Simulation summary

compound & space group & theory & remark & result \\
\hline
V2Co3 & I4/mmm, No. 139 & LDA (VWN) & doubtful; another spin order may be lower & total magnetic moment 1.78 μB per formula unit \\
ReBO4 & I41/amd, No. 141 & r2SCAN & - & magnetic moment 0.00 μB/formula unit \\
half-Heusler ScRhTe & - & r²SCANh & - & magnetic moment 0.00 μB/formula unit \\
CdInSbTe & R3m, No. 160 & r²SCAN+rVV10 & - & total magnetic moment per formula unit 0.00 μ_B \\
V4FeIr5 & P4/mmm, No. 123 & TPSS & other calculations of this phase find no net moment & net moment 2.67 μB/formula unit \\
LiYGe & F-43m & r²SCAN+rVV10 & - & magnetic moment 0.00 μB per formula unit \\
YPdZn & P-62m, No. 189 & r2SCAN & - & magnetic moment 0.00 μB/formula unit \\
GdCuO2 & R-3m & PBE & - & total magnetic moment per formula unit 0.00 μ_B \\
TcNiPdSe6 & P312, No. 149 & PBEsol+SOC & doubtful: a missing or small moment may come from starting with too little spin, or none & total magnetic moment 0.07 μB per formula unit \\
delafossite AgRhO2 & - & HSE06 & - & magnetic moment 0.00 μB per formula unit \\
barium antimonate & P63/mcm, No. 193 & r²SCANh & - & total spin moment per formula unit 0.00 μB \\
PdV & Pm-3m, No. 221 & r2SCAN & another spin order may be lower & total magnetic moment per formula unit 2.71 μ_B \\
Sn3Sb2Te3 & Pmn21, No. 31 & r²SCAN+rVV10 & - & net moment 0.00 μB/formula unit \\
As4OS4 & C2/c & r²SCAN+rVV10 & - & total magnetic moment 0.00 μB per formula unit \\
WCrO4 & Cmmm, No. 65 & PBE+U & other calculations of this phase find no net moment & net moment 4.00 μB/formula unit \\
CsFeO2 & Pna21, No. 33 & r²SCAN+U & - & net moment 0.00 μB/formula unit \\